Simulation summary

CsK4AuBi2 in P63/mmc by r2SCAN+rVV10 -> unit cell volume (Z = 2) 670.9 Å³
PtAuTe2 in R3m by r2SCAN+D4 -> conventional cell volume (hexagonal axes) 283.1 Å³, number of atoms in the cell 12
Tl2PdSe2 in No. 36 by r2SCAN+rVV10 -> unit cell volume 529.8 Å³, number of atoms in the cell 20
NiAu3Al8 in No. 221 by optB88-vdW -> volume of the conventional unit cell (Z = 1) 216.2 Å³
rhombohedral Bi by PBEsol -> unit cell volume (hexagonal axes) 206.6 Å³, number of atoms in the cell 6, volume per atom 34.44 Å³
Mg2RhAl in No. 194 by HISS -> unit cell volume (8 atoms) 139.0 Å³, volume per atom 17.37 Å³
AgCu2Ge in No. 6 by PET-OMAD-S (machine-learned potential) -> cell volume V (Z = 2) 111.1 Å³, volume per atom 13.89 Å³
Ag3SiTe4 in I-42m by r2SCAN+rVV10 -> volume of the unit cell (16 atoms) 479.2 Å³
HgZn4Te5 in No. 160 by r2SCAN -> cell volume V (hexagonal axes) 896.3 Å³, number of formula units Z 3
Tl2Cu2SiO4 in No. 15 by r2SCAN+rVV10 -> unit-cell volume 613.1 Å³, number of atoms in the cell 36
Cd3In in Pm-3m by LDA -> unit cell volume 83.54 Å³, number of atoms in the cell 4
K2SnH6 in No. 164 by PET-OMat-S+D3(BJ) (machine-learned potential) -> unit-cell volume (9 atoms) 124.9 Å³
RhNiGe in No. 216 by r2SCAN -> unit cell volume 171.9 Å³, number of formula units Z 4, volume per atom 14.32 Å³
Ta2Sn2S7Se in No. 156 by HSE06+D3(BJ) -> unit cell volume (12 atoms) 241.6 Å³
LiLaTc2O6 in No. 26 by r2SCAN -> volume of the unit cell (20 atoms) 235.4 Å³
Rb2Na2In2O3 in P-1 by optB86b-vdW -> conventional cell volume (Z = 1) 206.0 Å³
SrScNiAs2 in No. 119 by r2SCAN+rVV10 -> unit cell volume (Z = 2) 213.2 Å³, volume per atom 21.32 Å³
Sc3In3SnSe7 in No. 146 by r2SCAN+rVV10 -> unit cell volume (hexagonal axes) 1065 Å³, number of formula units Z 3
RuGa2 in Fddd by r2SCAN -> unit-cell volume 335.9 Å³, number of atoms in the cell 24
TiTa3V2N6 in No. 155 by HSE03 -> volume of the conventional unit cell (hexagonal axes, Z = 3) 347.3 Å³
Ca2CuIn in No. 140 by r2SCAN -> cell volume 855.7 Å³, number of atoms in the cell 32
CuHfP2 in No. 129 by PBEsol -> unit cell volume (Z = 2) 115.2 Å³
Cd3O2Cl2 in No. 14 by r2SCAN -> unit cell volume (14 atoms) 259.3 Å³, volume per atom 18.52 Å³
AuPd4In in No. 156 by r2SCAN+SOC -> volume of the unit cell 98.25 Å³, number of atoms in the cell 6